{"formula": "Nb2Se3S", "sg": "P-6m2", "xc": "r2SCAN+rVV10", "EFG tensor eigenvalue V_zz for S [×10²¹ V/m²]": -4.16, "S quadrupolar asymmetry parameter η_Q": 0.00, "S quadrupolar coupling constant C_Q (absolute value) [MHz]": 6.98, "highest S NQR frequency [MHz]": 3.49}
{"formula": "YNiPb", "sg": "Pnma", "xc": "r²SCAN", "EFG tensor eigenvalue V_zz for Pb [×10²¹ V/m²]": 24.3, "Pb quadrupolar asymmetry parameter η_Q": 0.14}
{"formula": "HfGeAs", "sg": "P4/nmm", "xc": "r²SCAN", "EFG tensor eigenvalue V_zz for Hf [×10²¹ V/m²]": 2.70, "Hf quadrupolar asymmetry parameter η_Q": 0.00, "Hf quadrupolar coupling constant C_Q (absolute value) [MHz]": 220, "highest Hf NQR frequency [MHz]": 47.1, "EFG tensor eigenvalue V_zz for Ge [×10²¹ V/m²]": -15.1, "Ge quadrupolar asymmetry parameter η_Q": 0.00}
{"formula": "HfV2", "sg": "P63/mmc", "xc": "r²SCAN", "EFG tensor eigenvalue V_zz for Hf [×10²¹ V/m²]": 5.52, "Hf quadrupolar asymmetry parameter η_Q": 0.45, "Hf quadrupolar coupling constant C_Q (absolute value) [MHz]": 450, "highest Hf NQR frequency [MHz]": 94.3}
{"formula": "Ba3RhAu", "sg": "P21/m", "xc": "r²SCAN", "EFG tensor eigenvalue V_zz for Rh [×10²¹ V/m²]": 3.73, "Rh quadrupolar asymmetry parameter η_Q": 0.94}
{"formula": "AgMnCrS4", "sg": "Imma", "xc": "r²SCAN", "EFG tensor eigenvalue V_zz for Cr [×10²¹ V/m²]": -1.37, "Cr quadrupolar asymmetry parameter η_Q": 0.84, "Cr quadrupolar coupling constant C_Q (absolute value) [MHz]": 4.95, "highest Cr NQR frequency [MHz]": 2.75}
{"formula": "W2Ir3B5", "sg": "Imm2", "xc": "r²SCAN", "EFG tensor eigenvalue V_zz for W [×10²¹ V/m²]": 14.2, "W quadrupolar asymmetry parameter η_Q": 0.70}
{"formula": "AcHfIrO6", "sg": "P312", "xc": "r²SCAN", "EFG tensor eigenvalue V_zz for O [×10²¹ V/m²]": 9.04, "O quadrupolar asymmetry parameter η_Q": 0.27, "O quadrupolar coupling constant C_Q (absolute value) [MHz]": 5.60, "highest O NQR frequency [MHz]": 1.66}
{"formula": "C17H15NO4S", "sg": "P-1", "xc": "r2SCAN+rVV10", "EFG tensor eigenvalue V_zz for N [×10²¹ V/m²]": -6.34, "N quadrupolar asymmetry parameter η_Q": 0.87, "N quadrupolar coupling constant C_Q (absolute value) [MHz]": 3.13, "highest N NQR frequency [MHz]": 3.03, "EFG tensor eigenvalue V_zz for S [×10²¹ V/m²]": 8.67, "S quadrupolar asymmetry parameter η_Q": 0.27}
{"formula": "La3Sc4Ga4", "sg": "Immm", "xc": "r²SCAN", "EFG tensor eigenvalue V_zz for Sc [×10²¹ V/m²]": -1.96, "Sc quadrupolar asymmetry parameter η_Q": 0.01, "Sc quadrupolar coupling constant C_Q (absolute value) [MHz]": 10.4, "highest Sc NQR frequency [MHz]": 2.23}
{"formula": "V6GaSb", "sg": "Pm-3", "xc": "r²SCAN", "EFG tensor eigenvalue V_zz for V [×10²¹ V/m²]": -1.88, "V quadrupolar asymmetry parameter η_Q": 0.54, "V quadrupolar coupling constant C_Q (absolute value) [MHz]": 2.37, "highest V NQR frequency [MHz]": 0.493, "EFG tensor eigenvalue V_zz for Ga [×10²¹ V/m²]": -0.21, "Ga quadrupolar asymmetry parameter η_Q": 0.29}
{"formula": "Ti8MoAl2", "sg": "C2/m", "xc": "r²SCAN", "EFG tensor eigenvalue V_zz for Mo [×10²¹ V/m²]": 7.26, "Mo quadrupolar asymmetry parameter η_Q": 0.59, "Mo quadrupolar coupling constant C_Q (absolute value) [MHz]": 3.86, "highest Mo NQR frequency [MHz]": 1.09, "EFG tensor eigenvalue V_zz for Al [×10²¹ V/m²]": -0.59, "Al quadrupolar asymmetry parameter η_Q": 0.10}
{"formula": "CeRu3Si2", "sg": "P6/mmm", "xc": "r²SCAN", "EFG tensor eigenvalue V_zz for Ru [×10²¹ V/m²]": 8.78, "Ru quadrupolar asymmetry parameter η_Q": 0.22, "Ru quadrupolar coupling constant C_Q (absolute value) [MHz]": 97.6, "highest Ru NQR frequency [MHz]": 29.0, "EFG tensor eigenvalue V_zz for Si [×10²¹ V/m²]": -2.20, "Si quadrupolar asymmetry parameter η_Q": 0.00}
{"formula": "Dy6NiCl10", "sg": "P-1", "xc": "r2SCAN+rVV10", "EFG tensor eigenvalue V_zz for Ni [×10²¹ V/m²]": -1.32, "Ni quadrupolar asymmetry parameter η_Q": 0.73, "Ni quadrupolar coupling constant C_Q (absolute value) [MHz]": 5.15, "highest Ni NQR frequency [MHz]": 2.80}
{"formula": "Ba8Au3N", "sg": "C222", "xc": "r²SCAN", "EFG tensor eigenvalue V_zz for N [×10²¹ V/m²]": -0.09, "N quadrupolar asymmetry parameter η_Q": 0.90, "N quadrupolar coupling constant C_Q (absolute value) [MHz]": 0.043, "highest N NQR frequency [MHz]": 0.042}
{"formula": "MgRh3B", "sg": "Amm2", "xc": "r²SCAN", "EFG tensor eigenvalue V_zz for Mg [×10²¹ V/m²]": 0.99, "Mg quadrupolar asymmetry parameter η_Q": 0.63, "Mg quadrupolar coupling constant C_Q (absolute value) [MHz]": 4.78, "highest Mg NQR frequency [MHz]": 1.34, "EFG tensor eigenvalue V_zz for B [×10²¹ V/m²]": 0.29, "B quadrupolar asymmetry parameter η_Q": 0.22}
{"formula": "BaNiAl", "sg": "P213", "xc": "r²SCAN", "EFG tensor eigenvalue V_zz for Ba [×10²¹ V/m²]": -1.72, "Ba quadrupolar asymmetry parameter η_Q": 0.00, "Ba quadrupolar coupling constant C_Q (absolute value) [MHz]": 9.79, "highest Ba NQR frequency [MHz]": 4.90, "EFG tensor eigenvalue V_zz for Ni [×10²¹ V/m²]": 4.00, "Ni quadrupolar asymmetry parameter η_Q": 0.00}
{"formula": "Mg3Pd2Ag3", "sg": "P-62m", "xc": "r²SCAN", "EFG tensor eigenvalue V_zz for Mg [×10²¹ V/m²]": 1.18, "Mg quadrupolar asymmetry parameter η_Q": 0.80, "Mg quadrupolar coupling constant C_Q (absolute value) [MHz]": 5.69, "highest Mg NQR frequency [MHz]": 1.55, "EFG tensor eigenvalue V_zz for Pd [×10²¹ V/m²]": -1.57, "Pd quadrupolar asymmetry parameter η_Q": 0.00}
{"formula": "LaCeGe4", "sg": "I-4m2", "xc": "r²SCAN", "EFG tensor eigenvalue V_zz for La [×10²¹ V/m²]": 3.40, "La quadrupolar asymmetry parameter η_Q": 0.04, "La quadrupolar coupling constant C_Q (absolute value) [MHz]": 16.9, "highest La NQR frequency [MHz]": 3.62}
{"formula": "Sc3AsN", "sg": "Cmcm", "xc": "r²SCAN", "EFG tensor eigenvalue V_zz for As [×10²¹ V/m²]": -6.83, "As quadrupolar asymmetry parameter η_Q": 0.07, "As quadrupolar coupling constant C_Q (absolute value) [MHz]": 51.3, "highest As NQR frequency [MHz]": 25.7, "EFG tensor eigenvalue V_zz for N [×10²¹ V/m²]": -1.39, "N quadrupolar asymmetry parameter η_Q": 0.52}
{"formula": "YPd2Cu3", "sg": "P6/mmm", "xc": "r²SCAN", "EFG tensor eigenvalue V_zz for Cu [×10²¹ V/m²]": 4.92, "Cu quadrupolar asymmetry parameter η_Q": 0.52, "Cu quadrupolar coupling constant C_Q (absolute value) [MHz]": 26.2, "highest Cu NQR frequency [MHz]": 13.7}
{"formula": "Ta3TeI4Cl3", "sg": "P3m1", "xc": "r2SCAN+rVV10", "EFG tensor eigenvalue V_zz for Ta [×10²¹ V/m²]": -15.3, "Ta quadrupolar asymmetry parameter η_Q": 0.16, "Ta quadrupolar coupling constant C_Q (absolute value) [MHz]": 1173, "highest Ta NQR frequency [MHz]": 251, "EFG tensor eigenvalue V_zz for Te [×10²¹ V/m²]": 0.074, "Te quadrupolar asymmetry parameter η_Q": 0.00}
{"formula": "Y3MgAg2", "sg": "P4/mmm", "xc": "r²SCAN", "EFG tensor eigenvalue V_zz for Mg [×10²¹ V/m²]": 0.06, "Mg quadrupolar asymmetry parameter η_Q": 0.00, "Mg quadrupolar coupling constant C_Q (absolute value) [MHz]": 0.266, "highest Mg NQR frequency [MHz]": 0.080, "EFG tensor eigenvalue V_zz for Ag [×10²¹ V/m²]": -1.43, "Ag quadrupolar asymmetry parameter η_Q": 0.00}
{"formula": "CeYO2Te", "sg": "I4mm", "xc": "r²SCAN", "EFG tensor eigenvalue V_zz for Te [×10²¹ V/m²]": -1.83, "Te quadrupolar asymmetry parameter η_Q": 0.15}